Calculated properties

Task: estimate the hybrid DFT (HSE06) result for NbTa2K3O9 (space group P-3m1, #164).
Answer: computed band gap E_g 3.24 eV

Q: What does r2SCAN+rVV10 give for P4/mmm MnGa(110) on F-43m AlP(110), fit 2?
A: The minimum atom–atom distance between film and substrate is 2.34 Å and the potential step due to the interface dipole is -0.180 eV.